First-principles data

| crystal | space group | theory | Ca-3d N(EF) per eV per Ca atom | Y-4d N(EF) per eV per Y atom | Ag-4d N(EF) per eV per Ag atom | Zn-3d N(EF) per eV per Zn atom |
|---|---|---|---|---|---|---|
| CaYAgZn | P4mm, #99 | DFT (r2SCAN) | 0.56 | 0.94 | 0.038 | 0.010 |